Calculated properties

When niobium nitride (Fm3̄m) is calculated with r2SCAN meta-GGA, the volume of the conventional unit cell (Z = 4) is 88.08 Å³ and the volume per atom is 11.01 Å³. We ran DFT (PBEsol) on the zinc silver gallium telluride ZnAgGaTe₃ (Cm) and found that its volume of the conventional unit cell (12 atoms) is 350.7 Å³. We ran LDA+U on BCT-zinc oxide and found that its volume of the conventional unit cell (8 atoms) is 89.74 Å³. When platinum monogermanide (P4/nmm) is calculated with HSE06 hybrid DFT, the volume of the conventional unit cell (Z = 2) is 63.31 Å³ and the volume per atom is 15.83 Å³. We ran HSE06 hybrid DFT on thallium antimony telluride (R3m) and found that its volume of the conventional unit cell (hexagonal axes) is 413.7 Å³, its number of atoms in the cell is 12 and its volume per atom is 34.47 Å³. When antiperovskite Mn₃NRh (Pm3̄m) is calculated with r2SCAN meta-GGA, the volume of the conventional unit cell is 60.55 Å³ and the number of atoms in the cell is 5. We ran r2SCAN+D3(BJ) on oxygen (C2/m) and found that its volume of the conventional unit cell is 181.6 Å³ and its number of atoms in the cell is 16. We ran MACE-MPA-0 (machine-learned potential) on the scandium palladium aluminum silicide Sc₃PdAl₃Si₂ (P6̄2m) and found that its volume of the conventional unit cell is 154.4 Å³ and its number of atoms in the cell is 9.